Calculated properties

Q: What does HSE06 with spin–orbit coupling give for p-type conduction in Ba2CaTeO6 in Fm-3m, no. 225?
A: The thermopower S with 1e+18 carriers/cm³ at 900 K is 852 μV K⁻¹, the thermopower S with 1e+19 carriers/cm³ at 900 K is 653 μV K⁻¹, the thermopower S with 1e+20 carriers/cm³ at 900 K is 455 μV K⁻¹ and the thermopower S with 1e+21 carriers/cm³ at 900 K is 257 μV K⁻¹.

Q: What does r2SCAN give for Hf3TiIn in Cmcm, no. 63?
A: The average volume per atom is 21.0 Å³/atom.

Task: estimate the r2SCAN result for PaOS in P4/nmm.
Answer: hole eff. mass (ab plane) 3.3 m_0 and hole effective mass along the c axis 8.4 m_0

Q: What does r²SCAN with spin–orbit coupling give for mobile electrons in CaNbO2N in Pmc2_1, no. 26?
A: The thermopower S with 1e+18 carriers/cm³ at 300 K is -644 μV K⁻¹, the thermopower S with 1e+19 carriers/cm³ at 300 K is -447 μV K⁻¹, the thermopower S with 1e+20 carriers/cm³ at 300 K is -259 μV K⁻¹ and the thermopower S with 1e+21 carriers/cm³ at 300 K is -102 μV K⁻¹.